DFT results

Pt5Si in C2/m was studied in r2SCAN meta-GGA, where its shear modulus μ equals 50.6 GPa, its Young's modulus equals 140 GPa, its Poisson's ratio equals 0.38, its mass per unit volume equals 18.3 g/cm³, its inverse volume compressibility equals 182 GPa and its universal anisotropy index A^U equals 1.9.
Y2FeGe4 in #38 was studied in r2SCAN meta-GGA, where its heat of formation equals -0.58 eV atom⁻¹.
Within a dielectric-dependent hybrid+SOC, PbSnO3/CaSnO3 on NdScO3(001) is found to have a valence-band edge of PbSnO3 above that of CaSnO3 of 1.32 eV, a calculated energy gap of PbSnO3 of 3.06 eV and a calculated energy gap of CaSnO3 of 4.69 eV.
Within r2SCAN meta-GGA, CaCdGe in P-62m is found to have an average linear thermal expansion coefficient at 100 K of 13.6 ppm/°C, an average linear thermal expansion coefficient at 200 K of 17.0 ppm/°C, an average linear thermal expansion coefficient at 300 K of 17.8 ppm/°C, an average linear thermal expansion coefficient at 400 K of 18.1 ppm/°C, an average linear thermal expansion coefficient at 500 K of 18.3 ppm/°C and an average linear thermal expansion coefficient at 700 K of 18.5 ppm/°C.
ordered Cs0.5Na0.5MgAs in #99 was studied in HSE06 hybrid DFT, where its calculated minimum vertical gap between the valence and conduction bands equals 1.50 eV and its calculated electronic band gap Eg with SOC included equals 1.33 eV.
Within r2SCAN meta-GGA, Ba3Te2Se in #164 is found to have a VBM shift per unit temperature at 300 K excluding lattice expansion of 0.30 meV/K, a zero-point renormalization of the valence band maximum at fixed lattice parameters of 49 meV and a valence band edge shift at 300 K (fixed lattice) of 118 meV.
Mg6HfO8 in Fm-3m was studied in MACE-MPA-0 (machine-learned potential), where its Hill shear modulus equals 84.64 GPa, its VRH-averaged elastic modulus E equals 207.1 GPa, its elastic modulus C11 equals 202.6 GPa, its elastic modulus C12 equals 86.01 GPa, its elastic modulus C44 equals 108.7 GPa and its Poisson's ratio νH in the Hill approximation equals 0.224.
a (101)-oriented LaNi4Ge2 surface in #140 (7.8 Å film) was studied in HSE06 hybrid DFT (remark: doubtful: it includes the strain energy of another functional's geometry), where its surface energy σ equals 1.49 J/m^2.